Calculated properties

Q: What does r²SCAN+DMFT at 600 K with a fixed double counting, paramagnetic, with an assumed rate for phonons give for Fe4CoSn in P4/mmm?
A: The DMFT-calculated specific electrical resistance at 600 K is 126 micro-ohm cm and the paramagnetic DMFT Seebeck coefficient at 600 K is 0.0 μV K⁻¹.